First-principles data

Q: What does DFT-PBEsol give for Fe2Pt2PdNi (space group Cm)?
A: The density of electronic states g(E) within roughly 0.2 eV on either side of the Fermi level is 0.907 states/eV per atom, the spin polarisation near the Fermi level is -52.86 %, the G$_{VRH}$ is 95.12 GPa, the Hill Young's modulus E$_H$ is 249.7 GPa, the largest local magnetic moment (spin contribution) is 3.044 Bohr magnetons and the Poisson's ratio (Voigt–Reuss–Hill average) is 0.313.

Task: estimate the DFT-r2SCAN result for AlAu$_2$Ca (space group R$\bar{3}$m).
Answer: free-carrier plasma energy without interband screening 6.77 eV, smallest principal Drude plasma energy ħω_p 4.00 eV, lowest bulk plasmon energy 8.53 eV, plasmonic quality factor −ε$_1$/ε$_2$ at 633 nm 1.4, solar absorptance of an opaque sample 31 % and visible light transmission (VLT) through a 10 nm film 52 %